Task: estimate the r²SCAN+rVV10 result for KSbCl6 (space group No. 166).
Answer: magnetic moment 0.0 μB/atom